DFT results

According to DFT (r2SCAN), GdO$_{2}$ in C2/m has a conventional cell volume (12 atoms) of 161.4 Å³. At the DFT-PBE level, rock-salt ZrN shows a conventional cell volume (8 atoms) of 97.09 Å³.